Computed values

crystal	space group	case	theory	result
CuS$_6$Tl$_2$	#15	-	r2SCAN+rVV10	electric field gradient (EFG) V$_{zz}$ at thallium nuclei -4.23 ×10²¹ V/m²; asymmetry parameter of the electric field gradient at Tl 0.97; electric field gradient (EFG) V$_{zz}$ at copper nuclei -4.15 ×10²¹ V/m²; asymmetry parameter of the electric field gradient at Cu 0.23; Cu quadrupolar coupling constant C$_Q$ (absolute value) 22.1 MHz; highest ν$_{NQR}$(Cu) 11.1 MHz
actinium oxide (Ac$_2$O$_3$)	#164	nitrogen on the oxygen site (6-fold site), 1 out of 27	PBEsol	substitution energy 5.34 eV